First-principles data

* Ti1 V5(100) slab (Cmmm, no. 65), d_slab = 6.5 Å: DFT (PBEsol) surface energy 2.5 J/m2
* Li5Ni2Si2 (P-3m1), (0001) surface: DFT (r2SCAN) surface energy 0.4 J/m2